Simulation summary

Formula, Symmetry, Functional, Result
BaAg5, No. 216, r²SCAN, density 8.531 g/cm³; mean distance to the nearest neighbour 3.000 Å; lattice constant a 8.076 Å; mean distance from the Ba site to its 16 nearest neighbours 3.388 Å
SnCd4Se4Te, No. 160, optPBE-vdW, volume 25.8 Å³ per atom